DFT results

monoclinic Y₃Cu₂Sn₄ (C2/m)
functional: r²SCAN
average net Bader charge per Y atom: 1.64 e
average net Bader charge per Cu atom: -0.59 e
average net Bader charge per Sn atom: -0.93 e

rhombohedral YAuO₂ (R-3m)
functional: r²SCAN
average net Bader charge per Y atom: 2.25 e
average net Bader charge per Au atom: 0.35 e
average net Bader charge per O atom: -1.30 e

orthorhombic HfRhAl (Pnma)
functional: r²SCAN
average net Bader charge per Hf atom: 1.57 e
average net Bader charge per Rh atom: -2.97 e
average net Bader charge per Al atom: 1.41 e

orthorhombic KNaCuCl₃ (Cmcm)
functional: r²SCAN
average net Bader charge per K atom: 0.87 e
average net Bader charge per Na atom: 0.88 e
average net Bader charge per Cu atom: 0.58 e
average net Bader charge per Cl atom: -0.78 e

trigonal KSrPmCl₆ (P-31c)
functional: r2SCAN+rVV10
average net Bader charge per K atom: 0.88 e
average net Bader charge per Sr atom: 1.63 e
average net Bader charge per Pm atom: 2.15 e
average net Bader charge per Cl atom: -0.78 e

hexagonal ZrAgGa (P-62m)
functional: r²SCAN
average net Bader charge per Zr atom: 1.49 e
average net Bader charge per Ag atom: -0.73 e
average net Bader charge per Ga atom: -0.76 e

rhombohedral Na₃CoIn₃O₈ (R-3m)
functional: r2SCAN+U
average net Bader charge per Na atom: 0.87 e
average net Bader charge per Co atom: 1.66 e
average net Bader charge per In atom: 1.89 e
average net Bader charge per O atom: -1.24 e

cubic YZrNi₄ (F-43m)
functional: r²SCAN
average net Bader charge per Y atom: 1.49 e
average net Bader charge per Zr atom: 1.39 e
average net Bader charge per Ni atom: -0.72 e

orthorhombic CsCd₂InCl₆ (Cmcm)
functional: r2SCAN+rVV10
average net Bader charge per Cs atom: 0.85 e
average net Bader charge per Cd atom: 1.21 e
average net Bader charge per In atom: 0.82 e
average net Bader charge per Cl atom: -0.68 e

Cs7Co4Se8 (C2/c)
functional: r2SCAN+rVV10
average net Bader charge per Cs atom: 0.78 e
average net Bader charge per Co atom: 0.68 e
average net Bader charge per Se atom: -1.02 e

tetragonal Y₂Ga₈Al (P4/mmm)
functional: r²SCAN
average net Bader charge per Y atom: 1.52 e
average net Bader charge per Ga atom: -0.57 e
average net Bader charge per Al atom: 1.51 e

tetragonal Nb₄MoGe₃ (I4/mcm)
functional: r²SCAN
average net Bader charge per Nb atom: 0.79 e
average net Bader charge per Mo atom: 0.12 e
average net Bader charge per Ge atom: -1.10 e

Tm5Os4Ge10 (P4/mbm)
functional: r²SCAN
average net Bader charge per Tm atom: 1.65 e
average net Bader charge per Os atom: -1.17 e
average net Bader charge per Ge atom: -0.36 e

tetragonal NaLiS (P4/nmm)
functional: r²SCAN
average net Bader charge per Na atom: 0.85 e
average net Bader charge per Li atom: 0.87 e
average net Bader charge per S atom: -1.71 e

CrN (I4/m)
functional: r²SCAN
average net Bader charge per Cr atom: 1.45 e
average net Bader charge per N atom: -1.45 e

LaF3 (Pmmn)
functional: r²SCAN
average net Bader charge per La atom: 2.40 e
average net Bader charge per F atom: -0.80 e

rhombohedral Cr₂RhC (R3m)
functional: r²SCAN
average net Bader charge per Cr atom: 1.07 e
average net Bader charge per Rh atom: -0.64 e
average net Bader charge per C atom: -1.50 e

tetragonal Ca₅Cd₃ (P4/mmm)
functional: r²SCAN
average net Bader charge per Ca atom: 1.19 e
average net Bader charge per Cd atom: -1.99 e

orthorhombic Y₃Pd₂Sn₃ (Cmcm)
functional: r²SCAN
average net Bader charge per Y atom: 1.66 e
average net Bader charge per Pd atom: -1.28 e
average net Bader charge per Sn atom: -0.81 e

La5MgZn6 (Immm)
functional: r²SCAN
average net Bader charge per La atom: 1.11 e
average net Bader charge per Mg atom: 1.42 e
average net Bader charge per Zn atom: -1.16 e

cubic CuBeCr₄S₈ (F-43m)
functional: r²SCAN
average net Bader charge per Cu atom: 0.63 e
average net Bader charge per Be atom: 1.67 e
average net Bader charge per Cr atom: 1.41 e
average net Bader charge per S atom: -0.99 e

triclinic Tl₄ZrS₄ (P-1)
functional: r2SCAN+rVV10
average net Bader charge per Tl atom: 0.55 e
average net Bader charge per Zr atom: 2.19 e
average net Bader charge per S atom: -1.10 e

Na2Sn(BO3)2 (R-3)
functional: r²SCAN
average net Bader charge per Na atom: 0.88 e
average net Bader charge per Sn atom: 2.66 e
average net Bader charge per B atom: 2.42 e
average net Bader charge per O atom: -1.54 e

tetragonal AgSn₂ (I4/mcm)
functional: r²SCAN
average net Bader charge per Ag atom: -0.28 e
average net Bader charge per Sn atom: 0.14 e